[r2SCAN] Ta₂MoZn (No. 123) (remark: metallic, and in good metals electrons carry most of the heat): electronic thermal conductivity by Wiedemann Franz at 300 K = 42 W/(m K), bulk over shear modulus = 2.07, longitudinal sound speed = 4.97 km/s, transverse sound speed = 2.70 km/s, mean sound speed = 3.01 km/s, Debye temperature = 353 K, minimum lattice thermal conductivity = 0.90 W/(m K)